Calculated properties

r²SCAN, harmonic gives hexagonal Zr3MgC2 in P63/mmc, no. 194 (element: Zr) a ratio of upper to lower edge energy of the lowest-energy phonon gap with the r2SCAN meta-GGA (taken as 1 if gapless) of 1.7, a zero-point energy (r2SCAN) of 56.8 meV per atom, a vibrational entropy S_vib at 298 K (r2SCAN) of 132.0 J/(mol K), a zirconium phonon band centre ω_av (r2SCAN) of 200 cm-1, a ⟨F⟩_Zr (r²SCAN) of 239 N/m and a 1D u_rms(Zr) at 0 K (r2SCAN) of 0.0324 Å.
r²SCAN, harmonic gives monoclinic Co2NiCaO6 in Cm, no. 8 a ratio of upper to lower edge energy of the lowest-energy phonon gap with the r2SCAN meta-GGA (taken as 1 if gapless) of 1.03, a zero-point energy (r2SCAN) of 81.0 meV per atom and a vibrational entropy S_vib at 298 K (r2SCAN) of 136 J/(mol K).
r²SCAN+D4, harmonic predicts that SiSe in Cmc21 has a ratio of upper to lower edge energy of the lowest-energy phonon gap with the r2SCAN meta-GGA (taken as 1 if gapless) of 1.04, a zero-point energy (r2SCAN) of 45.6 meV per atom and a vibrational entropy S_vib at 298 K (r2SCAN) of 60.2 J/(mol K).
r²SCAN, harmonic gives Ba2Hf2Ge3O12 in P212121 a ratio of upper to lower edge energy of the lowest-energy phonon gap with the r2SCAN meta-GGA (taken as 1 if gapless) of 1.36, a zero-point energy (r2SCAN) of 65.8 meV per atom and a vibrational entropy S_vib at 298 K (r2SCAN) of 433 J/(mol K).
r²SCAN, harmonic gives orthorhombic PdTb2BaO5 in Pnma, no. 62 (element: Ba) a ratio of upper to lower edge energy of the lowest-energy phonon gap with the r2SCAN meta-GGA (taken as 1 if gapless) of 1, a zero-point energy (r2SCAN) of 51.7 meV per atom, a vibrational entropy S_vib at 298 K (r2SCAN) of 232.2 J/(mol K), a barium phonon band centre ω_av (r2SCAN) of 85 cm-1, a ⟨F⟩_Ba (r²SCAN) of 75 N/m and a 1D u_rms(Ba) at 0 K (r2SCAN) of 0.0418 Å.
r²SCAN, harmonic predicts that cubic MgLa3O in Pm-3m, no. 221 has a ratio of upper to lower edge energy of the lowest-energy phonon gap with the r2SCAN meta-GGA (taken as 1 if gapless) of 1.12, a zero-point energy (r2SCAN) of 27.6 meV per atom, a vibrational entropy S_vib at 298 K (r2SCAN) of 192.5 J/(mol K) and a r2SCAN octahedral tilt mode frequency (negative if imaginary) of 32 cm-1.
r²SCAN+rVV10, harmonic predicts that CaSc2Te4 in C2/m has a ratio of upper to lower edge energy of the lowest-energy phonon gap with the r2SCAN meta-GGA (taken as 1 if gapless) of 1.15, a zero-point energy (r2SCAN) of 24.6 meV per atom and a vibrational entropy S_vib at 298 K (r2SCAN) of 276.5 J/(mol K).
r²SCAN, harmonic predicts that monoclinic CaBa15O4F24 in Cm, no. 8 has a ratio of upper to lower edge energy of the lowest-energy phonon gap with the r2SCAN meta-GGA (taken as 1 if gapless) of 1.13, a zero-point energy (r2SCAN) of 34.1 meV per atom and a vibrational entropy S_vib at 298 K (r2SCAN) of 1421 J/(mol K).